{"compound": "vanadium tin carbide V3SnC2", "space_group": "P6_3/mmc, No. 194", "method": "MS0", "volume of the unit cell [Å³]": 140.6, "number of formula units Z": 2}
{"compound": "CrFeCoZn", "space_group": "F-43m", "method": "LDA", "remark": "doubtful: the cells may be in different spin or electronic states, so their differences needn't come from the stated change", "cell volume (Z = 4) [Å³]": 175.4, "volume per atom [Å³]": 10.96}
{"compound": "mawsonite Cu6Fe2S8Sn", "method": "r2SCAN", "cell volume V [Å³]": 304.6, "number of formula units Z": 1, "volume per atom [Å³]": 17.92}
{"compound": "rubidium copper vanadium nitride RbCuVN2", "space_group": "P-4m2, No. 115", "method": "PET-OMat-S (machine-learned potential)", "volume of the unit cell (5 atoms) [Å³]": 82.04, "volume per atom [Å³]": 16.41}
{"compound": "manganese palladium silicide MnPdSi", "space_group": "P-62m, No. 189", "method": "r2SCAN", "unit cell volume (Z = 3) [Å³]": 128.6, "volume per atom [Å³]": 14.29}
{"compound": "cesium rubidium scandium sulfide Cs3RbSc4S8", "space_group": "R3m, No. 160", "method": "r2SCAN", "unit cell volume (hexagonal axes) [Å³]": 1231, "number of atoms in the cell": 48, "volume per atom [Å³]": 25.64}
{"compound": "ordered ZnS0.75Te0.25", "space_group": "R3m, No. 160", "method": "r2SCAN+D3(BJ)-ATM", "unit cell volume (hexagonal axes) [Å³]": 514.1, "number of atoms in the cell": 24}
{"compound": "LaBi intermetallic", "space_group": "Pm-3m, No. 221", "method": "MACE-MPA-0 (machine-learned potential)", "unit cell volume (Z = 1) [Å³]": 67.50}
{"compound": "AsCNbZr", "space_group": "P3m1, No. 156", "method": "PBEsol", "cell volume [Å³]": 238.5, "number of atoms in the cell": 16}
{"compound": "cubic SZn", "method": "r2SCAN+D4", "unit cell volume [Å³]": 154.8, "number of formula units Z": 4}
{"compound": "silver zinc tin sulfide Ag2ZnSnS4", "space_group": "I-42m, No. 121", "method": "PBEsol", "conventional cell volume [Å³]": 355.9, "number of atoms in the cell": 16}
{"compound": "LiIrIn2 intermetallic", "space_group": "Fm-3m, No. 225", "method": "BLYP", "cell volume V (16 atoms) [Å³]": 299.8}
{"compound": "rubidium chromium chloride RbCrCl2", "space_group": "P4/mmm, No. 123", "method": "r2SCAN", "cell volume V [Å³]": 132.3, "number of formula units Z": 1}
{"compound": "Ti5Fe4Au intermetallic", "space_group": "P4/mmm, No. 123", "method": "PBEsol", "volume of the conventional unit cell (Z = 1) [Å³]": 132.3}
{"compound": "ordered Ta0.5Nb0.5Si2", "space_group": "Amm2, No. 38", "method": "r2SCAN+rVV10", "cell volume V [Å³]": 178.4, "number of atoms in the cell": 12}
{"compound": "K2O4Zr", "space_group": "Pbcn, No. 60", "method": "r2SCAN", "unit cell volume [Å³]": 464.0, "number of atoms in the cell": 28}